Computed values

Compound & Method & Remark & Result \\
\hline
P4$_{1}$2$_{1}$2 TeO$_{2}$(101) covered by I4/mmm HfH$_{2}$(101) & r2SCAN+rVV10 & this method failed a lab check: work of separation & ideal work of separation 3.70 J/m2 \\
Pmn2$_{1}$ Te$_{2}$SO$_{7}$(010) covered by Fm$\bar{3}$m NaF(100) & r2SCAN+rVV10 & - & ideal work of separation 0.121 J/m2; shortest distance across the interface 2.38 Å; interface dipole potential -0.0825 eV \\
Fm$\bar{3}$m RbI(110) covered by Fm$\bar{3}$m Al(100), fit 3 & r2SCAN+rVV10 & this method failed a lab check: work of separation & ideal work of separation 0.262 J/m2 \\
F$\bar{4}$3m BN(110) covered by P6$_{3}$/mcm Zr$_{5}$Si$_{3}$(10$\bar{1}$0) & r2SCAN+rVV10 & this method failed a lab check: work of separation & ideal work of separation 2.63 J/m2 \\
Pnma NiGe(011) covered by Fm$\bar{3}$m Ir(100) & r2SCAN+rVV10 & - & ideal work of separation 3.79 J/m2; shortest distance across the interface 2.34 Å; work function of Ir minus that of NiGe 0.931 eV \\
Fd-3m LaPt2(111) on Fm-3m Ir(111) & r2SCAN+rVV10 & - & ideal work of separation 3.81 J/m2; shortest distance across the interface 2.72 Å; work function of LaPt$_{2}$ minus that of Ir -1.67 eV \\
P4$_{2}$/mnm MgSb$_{2}$O$_{6}$(001) covered by Fm$\bar{3}$m TiN(100) & r2SCAN+rVV10 & this method failed a lab check: work of separation & ideal work of separation 3.44 J/m2 \\
Au(111)/ζ-Fe2N-structured Mo$_{2}$C(111) & r2SCAN+rVV10 & - & ideal work of separation 2.84 J/m2; work of adhesion (limited to the metal's work of cohesion) 2.45 J/m2; Young–Dupré contact angle 0 degrees; interfacial separation 1.67 Å \\
Pna2$_{1}$ CdP$_{2}$(100) covered by R$\bar{3}$m Sb$_{2}$Te$_{3}$(0001) & r2SCAN+rVV10 & - & ideal work of separation 0.401 J/m2; shortest distance across the interface 2.95 Å; interface dipole potential -0.106 eV \\
R$\bar{3}$m TlSbTe$_{2}$(0001) covered by P$\bar{6}$2m CaP(10$\bar{1}$0) & r2SCAN+rVV10 & - & ideal work of separation 0.74 J/m2; shortest distance across the interface 2.91 Å; interface dipole potential -0.45 eV \\
P6$_{3}$mc InN(0001)A covered by P$\bar{3}$m1 SrZn$_{2}$As$_{2}$(0001) & r2SCAN+rVV10 & - & ideal work of separation 2.06 J/m2; shortest distance across the interface 2.01 Å \\
I4/mmm Bi$_{2}$O$_{2}$Se(101) covered by Cmcm SrSn(001), fit 2 & r2SCAN+rVV10 & this method failed a lab check: work of separation & ideal work of separation 1.08 J/m2 \\
Fm$\bar{3}$m NbN(100) covered by Fm$\bar{3}$m TiN(100), fit 2 & r2SCAN+rVV10 & - & ideal work of separation 1.26 J/m2; shortest distance across the interface 2.41 Å; work function of TiN minus that of NbN -0.0240 eV \\
R32 Ni3S2(10-11) on R3m CsGeI3(11-20) & r2SCAN+rVV10 & this method failed a lab check: work of separation & ideal work of separation 0.36 J/m2 \\
R$\bar{3}$m RbLaO$_{2}$(10$\bar{1}$4) covered by Fm$\bar{3}$m Mg$_{2}$Si(111), fit 3 & r2SCAN+rVV10 & - & ideal work of separation 0.884 J/m2; shortest distance across the interface 2.00 Å; interface dipole potential 2.36 eV \\
Fm$\bar{3}$m CaF$_{2}$(110) covered by P4$_{2}$/mnm ZnF$_{2}$(110) & r2SCAN+rVV10 & - & ideal work of separation 0.72 J/m2; shortest distance across the interface 1.92 Å; interface dipole potential 2.08 eV \\
Pnma LaAsTe(001) covered by P6$_{3}$/mcm Zr$_{5}$Al$_{3}$C(10$\bar{1}$0) & r2SCAN+rVV10 & this method failed a lab check: work of separation & ideal work of separation 1.62 J/m2 \\
Fm-3m Au(100) on Fm-3m ScN(100) & r2SCAN+rVV10 & this method failed a lab check: work of separation & ideal work of separation 1.27 J/m2 \\
P$\bar{3}$m1 Ge$_{2}$Sb$_{2}$Te$_{5}$(0001) covered by R$\bar{3}$m Bi$_{2}$Se$_{3}$(0001) & r2SCAN+rVV10 & - & ideal work of separation 0.328 J/m2; shortest distance across the interface 3.72 Å \\
I4/mmm Sr$_{4}$As$_{2}$O(001) covered by Fm$\bar{3}$m NbN(100) & r2SCAN+rVV10 & this method failed a lab check: work of separation & ideal work of separation 0.857 J/m2 \\
P3$_{2}$21 SiO$_{2}$(01$\bar{1}$1) covered by I$\bar{4}$2d CdSnP$_{2}$(110) & r2SCAN+rVV10 & - & ideal work of separation 0.551 J/m2; shortest distance across the interface 1.65 Å; interface dipole potential 0.0324 eV \\
Fm-3m Cu(111) on Fddd RuAl2(111) & r2SCAN+rVV10 & this method failed a lab check: work of separation & ideal work of separation 2.95 J/m2 \\
Pmn2$_{1}$ Ag$_{3}$AsS$_{4}$(010) covered by Pmn2$_{1}$ Cu$_{2}$HgSiS$_{4}$(010) & r2SCAN+rVV10 & - & ideal work of separation 0.68 J/m2; shortest distance across the interface 2.30 Å; interface dipole potential -0.18 eV \\
Fm$\bar{3}$m SrS(100) covered by Pnma MoO$_{3}$(100) & r2SCAN+rVV10 & - & ideal work of separation 0.45 J/m2; shortest distance across the interface 2.58 Å; interface dipole potential 2.06 eV \\
P2$_{1}$/c Ca$_{3}$WO$_{6}$(001) covered by Fm$\bar{3}$m CdF$_{2}$(110) & r2SCAN+rVV10 & - & ideal work of separation 1.52 J/m2; shortest distance across the interface 2.07 Å; interface dipole potential 0.478 eV \\
I4/mcm W$_{5}$Si$_{3}$(110) covered by P6$_{3}$/mmc Cr$_{2}$AlC(0001) & r2SCAN+rVV10 & - & ideal work of separation 5.69 J/m2; shortest distance across the interface 2.49 Å; work function of Cr$_{2}$AlC minus that of W$_{5}$Si$_{3}$ 0.07 eV \\
Pm$\bar{3}$m VIr$_{3}$(100) covered by Pnma Ni$_{2}$Si(001) & r2SCAN+rVV10 & - & ideal work of separation 5.08 J/m2; shortest distance across the interface 2.23 Å; work function of Ni$_{2}$Si minus that of VIr$_{3}$ -0.59 eV \\
Cmcm Ta$_{3}$N$_{5}$(110) covered by Pm$\bar{3}$m K$_{3}$OI(100) & r2SCAN+rVV10 & - & ideal work of separation 2.05 J/m2; shortest distance across the interface 1.94 Å; interface dipole potential -4.14 eV \\
Cmce Bi$_{2}$TeO$_{6}$(010) covered by Pm$\bar{3}$m VRh$_{3}$(100) & r2SCAN+rVV10 & this method failed a lab check: work of separation & ideal work of separation 3.66 J/m2 \\
Pm-3m CsPbBr3(100) on P4mm BaTiO3(100) & r2SCAN+rVV10 & - & ideal work of separation 1.05 J/m2; shortest distance across the interface 2.72 Å; interface dipole potential 0.330 eV \\
P6$_{3}$/mmc InGaO$_{3}$(10$\bar{1}$2) covered by P$\bar{3}$m1 Co$_{2}$AlSi$_{2}$(11$\bar{2}$0), fit 3 & r2SCAN+rVV10 & this method failed a lab check: work of separation & ideal work of separation 2.07 J/m2 \\
Pmmn TaNi3(001) on R-3c AlF3(10-11) & r2SCAN+rVV10 & this method failed a lab check: work of separation & ideal work of separation 0.83 J/m2 \\